DFT results

crystal & space group & functional & result \\
\hline
C$_{22}$H$_{30}$O$_4$S$_2$Si$_2$ & P$\bar{1}$ & r²SCAN+rVV10 & bulk modulus 12 GPa \\
Y$_4$TiIr$_5$ & P4/mmm & r²SCAN & plasma frequency 3.63 eV; root-mean-square Fermi velocity 5.04 ×10⁵ m/s; ρ$_0$ × λ 21.6 ×10⁻¹⁶ Ω m²; minimum unscreened plasma frequency 3.02 eV; maximum Drude plasma frequency 3.90 eV; ρ$_{0λ}$ along the best axis 20.9 ×10⁻¹⁶ Ω m² \\
Y$_3$Ni$_4$ & Immm & r²SCAN & C44 36.9 GPa; C55 33.9 GPa; C66 33.2 GPa \\
TaMnFeSi & F$\bar{4}$3m & r²SCAN & m$_e$* 0.32 m_e \\
LaHg$_2$ & P6/mmm & r²SCAN & L* 81; colour parameter a* 2; CIELAB b* (+ yellow, − blue) 14; chroma in the CIE L*a*b* colour space 14 \\
Mn$_2$ZnGa & I4/mmm & r²SCAN & magnitude of the spin polarisation of the Fermi-level density of states 20 % \\
Rb$_2$NbO$_2$F$_3$ & Pnma & r²SCAN & mean Bader basin volume V$_{Bader}$ of Rb 25.1 Å^3; mean Bader basin volume V$_{Bader}$ of Nb 9.1 Å^3; mean Bader basin volume V$_{Bader}$ of O 16.5 Å^3; mean Bader basin volume V$_{Bader}$ of F 15.6 Å^3 \\
Hf$_2$MoSb & P4/mmm & r²SCAN & total spin moment M$_{spin}$ with spin–orbit coupling (SOC) 0.24 μB per formula unit \\